- NaP₁₅ (P1̄, #2): r2SCAN + spin-orbit coupling intrinsic carrier concentration at 900 K 3.3e+16 cm⁻³
- NaCl·2H₂O (P2₁/c, #14), p-type conduction: r2SCAN + spin-orbit coupling (remark: The holes are so heavy that they may hop rather than move in bands, which the calculation assumes) Seebeck coefficient (1e+18 cm⁻³ doping, 300 K) 788 μV K⁻¹, Seebeck coefficient (1e+19 cm⁻³ doping, 300 K) 590 μV K⁻¹, Seebeck coefficient (1e+20 cm⁻³ doping, 300 K) 391 μV K⁻¹, Seebeck coefficient (1e+21 cm⁻³ doping, 300 K) 192 μV K⁻¹
- Ba2TcH7 (Cm): hybrid DFT (HSE06) bulk modulus 38 GPa
- half-Heusler NiErSb, free carriers (electrons): r2SCAN + spin-orbit coupling (remark: The undoped crystal's own electrons and holes change the coefficient by 10 μV/K or more up to 10¹⁹ per cm³ at 600 K and up to 10²⁰ at 900 K, and the second set's often at heavier doping and lower temperature too. Those values, of which some even have their sign reversed, hang on the gap, and on giving electrons and holes the same relaxation time. In the DFT code and without spin-orbit coupling, HSE06 gives these bands a gap of 0.42 eV) (S²σ/τ)_max at T = 300 K 23 ×10¹⁰ W/(m K² s), (S²σ/τ)_max at T = 600 K 58 ×10¹⁰ W/(m K² s), (S²σ/τ)_max at T = 900 K 97 ×10¹⁰ W/(m K² s)